Computed values

According to r²SCAN, LiCaSb in Pnma has a density of 3.80 g/cm³ and a cohesive energy of 3.18 eV/atom.
According to GGA-PBEsol, AlB2-type VB₂ has a density of states within about 0.2 eV of the Fermi level of 0.395 states/eV per atom, a mean Fermi velocity of 5.000 10⁵ m/s, a shear modulus (Hill average) of 256.9 GPa, a Young's modulus (Hill average) of 599.4 GPa, an elastic constant C11 of 713.4 GPa and an elastic constant C12 of 125.6 GPa. When it is measured, the Young's modulus is 510 GPa.